Calculated properties

Sr2Sb2O2Se3 (C2/m), Nd on Sr's site, in the growth that favours it most / r2SCAN with HSE06 band edges (remark: By its imaginary polar vibration the perfect crystal would distort at 0 K, and these numbers are for the undistorted form) / defect formation energy ΔHD,q (q = +1, EF = EV) 0.17 eV / defect formation energy ΔHD,q (q = -1, EF = EV) 1.89 eV
Si2Se (Cmcm), Sb on Se's site, in the growth that favours it most / r2SCAN+rVV10 with HSE06 band edges (remark: further charges may be stable) / defect formation energy ΔHD,q (q = +1, EF = EV) 1.05 eV / defect formation energy ΔHD,q (q = 0, EF = EV) 0.80 eV